Calculated properties

According to r²SCAN+rVV10, SrBi (space group P63/mmc) has an interband contribution to ε$_2$ at 3 eV of 4.8 and an interband contribution to ε$_2$ at 5 eV of 6.8.

According to r2SCAN meta-GGA, TaNb$_2$Mo$_5$ (space group I4/mmm) has an interband contribution to ε$_2$ at 3 eV of 21 and an interband contribution to ε$_2$ at 5 eV of 19.

According to r²SCAN+rVV10, Hg$_2$PaCl$_5$ (space group I4/mmm) has an interband contribution to ε$_2$ at 3 eV of 0.10 and an interband contribution to ε$_2$ at 5 eV of 0.97.

According to r²SCAN+rVV10, Cs$_2$Cu$_2$AuBr$_6$ (space group C2/m) has an interband contribution to ε$_2$ at 0.5 eV of 1.5, an interband contribution to ε$_2$ at 0.75 eV of 4.3, an interband contribution to ε$_2$ at 1 eV of 2.5, an interband contribution to ε$_2$ at 1.25 eV of 1.2, an interband contribution to ε$_2$ at 1.5 eV of 1.3 and an interband contribution to ε$_2$ at 2 eV of 1.7.

According to r2SCAN meta-GGA, CaY$_2$MgO (space group P4/mmm) has an interband contribution to ε$_2$ at 0.5 eV of 33, an interband contribution to ε$_2$ at 0.75 eV of 25, an interband contribution to ε$_2$ at 1 eV of 23, an interband contribution to ε$_2$ at 1.25 eV of 21, an interband contribution to ε$_2$ at 1.5 eV of 12 and an interband contribution to ε$_2$ at 2 eV of 17.

According to r2SCAN meta-GGA, HfTa$_6$Sn$_6$ (space group P6/mmm) has an interband contribution to ε$_2$ at 3 eV of 17 and an interband contribution to ε$_2$ at 5 eV of 14.

At the r2SCAN meta-GGA level, Pd4CuGaP (space group P4/mmm) shows an interband contribution to ε$_2$ at 3 eV of 10 and an interband contribution to ε$_2$ at 5 eV of 6.5.

At the r2SCAN meta-GGA level, Fe$_{15}$Rh (space group Pm$\bar{3}$m) shows an interband contribution to ε$_2$ at 3 eV of 15 and an interband contribution to ε$_2$ at 5 eV of 6.5.

At the r2SCAN meta-GGA level, YNiRhSn (space group F$\bar{4}$3m) shows an interband contribution to ε$_2$ at 3 eV of 7.7 and an interband contribution to ε$_2$ at 5 eV of 12.

According to r2SCAN meta-GGA, CaAgIn6 (space group P4/mmm) has an interband contribution to ε$_2$ at 3 eV of 11 and an interband contribution to ε$_2$ at 5 eV of 2.6.

At the r2SCAN meta-GGA level, La6RuIr (space group R-3) shows an interband contribution to ε$_2$ at 3 eV of 11 and an interband contribution to ε$_2$ at 5 eV of 5.1.

At the r2SCAN meta-GGA level, ZrRuIr2 (space group P4/mmm) shows an interband contribution to ε$_2$ at 0.5 eV of 57, an interband contribution to ε$_2$ at 0.75 eV of 51, an interband contribution to ε$_2$ at 1 eV of 46, an interband contribution to ε$_2$ at 1.25 eV of 44, an interband contribution to ε$_2$ at 1.5 eV of 27 and an interband contribution to ε$_2$ at 2 eV of 22.

At the r2SCAN meta-GGA level, Sr2MgGa3Sn4 (space group P-4m2) shows an interband contribution to ε$_2$ at 3 eV of 17 and an interband contribution to ε$_2$ at 5 eV of 4.3.

At the r2SCAN meta-GGA level, Nb2Si (space group I4/mcm) shows an interband contribution to ε$_2$ at 0.5 eV of 75, an interband contribution to ε$_2$ at 0.75 eV of 45, an interband contribution to ε$_2$ at 1 eV of 32, an interband contribution to ε$_2$ at 1.25 eV of 30, an interband contribution to ε$_2$ at 1.5 eV of 27 and an interband contribution to ε$_2$ at 2 eV of 27.

At the r2SCAN meta-GGA level, NbPdSi (space group Pnma) shows an interband contribution to ε$_2$ at 0.5 eV of 52, an interband contribution to ε$_2$ at 0.75 eV of 28, an interband contribution to ε$_2$ at 1 eV of 23, an interband contribution to ε$_2$ at 1.25 eV of 26, an interband contribution to ε$_2$ at 1.5 eV of 30 and an interband contribution to ε$_2$ at 2 eV of 23.

At the r2SCAN meta-GGA level, MgIn$_{11}$ (space group P4/mmm) shows an interband contribution to ε$_2$ at 3 eV of 4.0 and an interband contribution to ε$_2$ at 5 eV of 0.89.

At the r2SCAN meta-GGA level, Y$_2$Sc$_2$Si$_2$N (space group I4/mmm) shows an interband contribution to ε$_2$ at 3 eV of 9.1 and an interband contribution to ε$_2$ at 5 eV of 8.0.

According to r2SCAN meta-GGA, Ta$_2$Nb$_{10}$InSn$_3$ (space group Pmmm) has an interband contribution to ε$_2$ at 3 eV of 20 and an interband contribution to ε$_2$ at 5 eV of 9.8.

According to r2SCAN meta-GGA, Hf$_2$NiP (space group P2$_1$/m) has an interband contribution to ε$_2$ at 3 eV of 13 and an interband contribution to ε$_2$ at 5 eV of 11.

At the r2SCAN meta-GGA level, Ba2Ga3Ge5 (space group P-4m2) shows an interband contribution to ε$_2$ at 3 eV of 18 and an interband contribution to ε$_2$ at 5 eV of 6.4.

According to r2SCAN meta-GGA, Bi6AsO12 (space group R-3) has an interband contribution to ε$_2$ at 0.5 eV of 5.4, an interband contribution to ε$_2$ at 0.75 eV of 1.8, an interband contribution to ε$_2$ at 1 eV of 1.0, an interband contribution to ε$_2$ at 1.25 eV of 1.3, an interband contribution to ε$_2$ at 1.5 eV of 1.2 and an interband contribution to ε$_2$ at 2 eV of 0.44.

According to r2SCAN meta-GGA, YCo$_2$As$_2$ (space group P4/nmm) has an interband contribution to ε$_2$ at 0.5 eV of 46, an interband contribution to ε$_2$ at 0.75 eV of 27, an interband contribution to ε$_2$ at 1 eV of 22, an interband contribution to ε$_2$ at 1.25 eV of 20, an interband contribution to ε$_2$ at 1.5 eV of 16 and an interband contribution to ε$_2$ at 2 eV of 15.

At the r2SCAN meta-GGA level, La$_3$Ag$_4$Si$_2$ (space group C2/m) shows an interband contribution to ε$_2$ at 0.5 eV of 30, an interband contribution to ε$_2$ at 0.75 eV of 25, an interband contribution to ε$_2$ at 1 eV of 30, an interband contribution to ε$_2$ at 1.25 eV of 29, an interband contribution to ε$_2$ at 1.5 eV of 25 and an interband contribution to ε$_2$ at 2 eV of 15.

According to r2SCAN meta-GGA, Pd$_6$Sb$_2$Se (space group P$\bar{6}$2m) has an interband contribution to ε$_2$ at 0.5 eV of 94, an interband contribution to ε$_2$ at 0.75 eV of 47, an interband contribution to ε$_2$ at 1 eV of 31, an interband contribution to ε$_2$ at 1.25 eV of 20, an interband contribution to ε$_2$ at 1.5 eV of 19 and an interband contribution to ε$_2$ at 2 eV of 17.